DFT results

1. Ti3MoC3N (space group R3m), (11-20) surface, 4.5 Å film: r²SCAN+SOC DOS within ~0.2 eV of E_F 0.406 states/eV per atom